ZrO$_2$(111) (Fm-3m)/HfGeO$_4$(112) (I4$_1$/a) junction
functional: r2SCAN+rVV10
work of separation: 2.73 J/m²
shortest distance across: 1.81 Å
interface dipole: -0.393 eV

Al$_3$Sc(111) coating on WSi$_2$(110)
functional: r2SCAN+rVV10
work of separation: 3.03 J/m²
work of adhesion (at most twice the metal's surface energy): 3.00 J/m²
contact angle: 0 degrees
spacing: 2.19 Å

FeCo(110) (Pm-3m)/HfH$_2$(101) (I4/mmm) junction
functional: r2SCAN+rVV10
work of separation: 3.36 J/m²
shortest distance across: 1.83 Å
contact potential: 1.26 eV

Pm-3m SrTl(110) on Pnnm CrB4(101)
functional: r2SCAN+rVV10
work of separation: 2.02 J/m²
shortest distance across: 2.49 Å
contact potential: -2.15 eV

RbAlF$_4$(001) (P4/mbm)/4H SiC(11-20) junction
functional: r2SCAN+rVV10
work of separation: 0.20 J/m²
shortest distance across: 3.17 Å
interface dipole: -0.63 eV

In(101) on TiSi2(111) (C54 structure)
functional: r2SCAN+rVV10
work of separation: 1.20 J/m²
work of adhesion (at most twice the metal's surface energy): 1.03 J/m²
contact angle: 0 degrees
spacing: 1.87 Å

CaTiO$_3$(010) (Pnma)/HfO$_2$(100) (P4$_2$/nmc) junction
functional: r2SCAN+rVV10
work of separation: 1.96 J/m²
shortest distance across: 1.89 Å
interface dipole: 0.97 eV

Fm-3m Au(111) on I4/mmm Pt2Si(101), fit 2
functional: r2SCAN+rVV10
work of separation: 2.21 J/m²
shortest distance across: 2.64 Å
contact potential: 0.189 eV

PaN(100) (Fm-3m)/Pt$_2$Si(101) (I4/mmm) junction, fit 2
functional: r2SCAN+rVV10
work of separation: 2.94 J/m²
shortest distance across: 2.78 Å
contact potential: -2.12 eV

I4/mmm Ba2ZnN2(001) on I-42d AgAlS2(101)
functional: r2SCAN+rVV10
work of separation: 1.11 J/m²
shortest distance across: 1.79 Å
interface dipole: -2.64 eV

BaAg$_5$(11-21) (P6/mmm)/AlInN$_2$(010) (Pmc2$_1$) [wurtzite (10-10)] junction
functional: r2SCAN+rVV10
remark: this method failed a lab check: work of separation
work of separation: 1.84 J/m²

ZrN(100) (Fm-3m)/FeF$_2$(001) (P4$_2$/mnm) junction
functional: r2SCAN+rVV10
remark: this method failed a lab check: work of separation
work of separation: 1.99 J/m²

PdTe(10-10) (P6$_3$/mmc)/PtTe$_2$(0001) (P-3m1) junction
functional: r2SCAN+rVV10
work of separation: 0.42 J/m²
shortest distance across: 3.12 Å
contact potential: 0.49 eV

FeAs$_2$(101) (Pnnm)/Mg$_2$NF(001) (I4$_1$/amd) junction
functional: r2SCAN+rVV10
work of separation: 1.10 J/m²
shortest distance across: 2.09 Å
interface dipole: 2.12 eV

ZnTe(110) (F-43m)/RbNdSe$_2$(10-14) (R-3m) junction
functional: r2SCAN+rVV10
work of separation: 0.402 J/m²
shortest distance across: 2.52 Å
interface dipole: 1.14 eV

TiW(111) (Fd-3m) [bcc (111)]/Cu(111) (Fm-3m) junction
functional: r2SCAN+rVV10
work of separation: 3.24 J/m²
shortest distance across: 2.33 Å
contact potential: -1.66 eV